Simulation summary

- C24H30N4O6P2 [P-1]: r2SCAN+rVV10 stiffness matrix element C44 9.4 GPa, stiffness matrix element C55 7.3 GPa, stiffness matrix element C66 12.5 GPa, stiffness matrix element C14 4.6 GPa, stiffness matrix element C15 2.3 GPa, stiffness matrix element C16 2.5 GPa
- Sc2ZrRu3Si3 [Amm2]: r²SCAN stiffness matrix element C11 226 GPa, stiffness matrix element C12 123 GPa, stiffness matrix element C13 138 GPa, stiffness matrix element C22 336 GPa, stiffness matrix element C23 104 GPa, stiffness matrix element C33 327 GPa
- GaO3Sc [R-3]: r²SCAN stiffness matrix element C11 357 GPa, stiffness matrix element C12 178 GPa, stiffness matrix element C13 129 GPa, stiffness matrix element C33 310 GPa, stiffness matrix element C44 89.2 GPa, stiffness matrix element C14 11.9 GPa
- NaNbS6 [Cc]: r²SCAN stiffness matrix element C44 11.8 GPa, stiffness matrix element C55 16.2 GPa, stiffness matrix element C66 11.2 GPa, stiffness matrix element C15 3.4 GPa, stiffness matrix element C25 -1.0 GPa, stiffness matrix element C35 -2.1 GPa
- BaMnSe4Si [P2_1/m]: r2SCAN+rVV10 stiffness matrix element C46 -0.4 GPa
- La2PdPtSb2 [P3m1]: r2SCAN+rVV10 stiffness matrix element C11 169 GPa, stiffness matrix element C12 106 GPa, stiffness matrix element C13 57.0 GPa, stiffness matrix element C33 101 GPa, stiffness matrix element C44 41.2 GPa, stiffness matrix element C14 0.6 GPa
- HgO6V2 [Pbca]: r²SCAN stiffness matrix element C11 199 GPa, stiffness matrix element C12 96.0 GPa, stiffness matrix element C13 59.0 GPa, stiffness matrix element C22 185 GPa, stiffness matrix element C23 88.3 GPa, stiffness matrix element C33 110 GPa
- BaMg2Pt2 [I4/mmm]: r²SCAN stiffness matrix element C11 102 GPa, stiffness matrix element C12 43.1 GPa, stiffness matrix element C13 57.8 GPa, stiffness matrix element C33 114 GPa, stiffness matrix element C44 30.5 GPa, stiffness matrix element C66 34.4 GPa
- Ba3Ni2Zn4 [C2/m]: r²SCAN stiffness matrix element C11 45.1 GPa, stiffness matrix element C12 23.8 GPa, stiffness matrix element C13 31.1 GPa, stiffness matrix element C22 55.4 GPa, stiffness matrix element C23 32.2 GPa, stiffness matrix element C33 57.7 GPa
- CsPaH2Cl8 [P-1]: r2SCAN+rVV10 stiffness matrix element C44 5.5 GPa, stiffness matrix element C55 8.5 GPa, stiffness matrix element C66 6.1 GPa, stiffness matrix element C14 -0.5 GPa, stiffness matrix element C15 -0.6 GPa, stiffness matrix element C16 -1.3 GPa
- Se4TaTi [P2/m]: r2SCAN+rVV10 stiffness matrix element C11 135 GPa, stiffness matrix element C12 28.5 GPa, stiffness matrix element C13 9.8 GPa, stiffness matrix element C22 135 GPa, stiffness matrix element C23 10.3 GPa, stiffness matrix element C33 43.7 GPa
- AuIn2 [P2_1/m]: r²SCAN (remark: elastically unstable) stiffness matrix element C11 80.8 GPa, stiffness matrix element C12 46.7 GPa, stiffness matrix element C13 54.5 GPa, stiffness matrix element C22 66.2 GPa, stiffness matrix element C23 58.0 GPa, stiffness matrix element C33 104 GPa